At the DFT (r2SCAN) level, K2NiF4-type Ba₂RuO₄ shows a unit-cell volume of 214.3 Å³ and a number of atoms in the cell of 14. According to SevenNet-0 (machine-learned potential), TiGeSb (P4/nmm) has a unit-cell volume (Z = 2) of 114.4 Å³ and a volume per atom of 19.07 Å³. At the HISS+SOC level, La4Al4SeS (C2/m) shows a unit-cell volume (20 atoms) of 522.1 Å³. According to r2SCAN+rVV10, Bi₂TiO₅ (Cmc2₁) has a unit-cell volume of 481.0 Å³, a number of formula units Z of 4 and a volume per atom of 15.03 Å³. According to DFT (PBEsol), RuNiGeSi (P2₁/m) has a unit-cell volume of 106.9 Å³ and a number of formula units Z of 2. At the DFT (r2SCAN) level, CsRuBr₃ (P6₃/mmc) shows a unit-cell volume (10 atoms) of 312.8 Å³. At the MACE-MPA-0 (machine-learned potential) level, Mn₆InGaC₂ (P4/mmm) shows a unit-cell volume of 120.8 Å³, a number of atoms in the cell of 10 and a volume per atom of 12.08 Å³. According to DFT (r2SCAN), GeSi₁₁ (Pmm2) has a unit-cell volume of 243.7 Å³ and a number of formula units Z of 1.